Simulation summary

| formula | symmetry | theory | result |
|---|---|---|---|
| Sr2Pt2In3Sn | Cm | DFT (r2SCAN) | spectral extent of optical hyperbolicity 0.00 eV; avg. Im ε_inter for λ from 800 to 2500 nm 31 |
| HoK₃Si₂O₇ | P6₃/mcm | DFT (r2SCAN) | dNN(Si–O) 1.62 Å; dNN(Ho–O) 2.23 Å; dNN(K–O) 2.74 Å |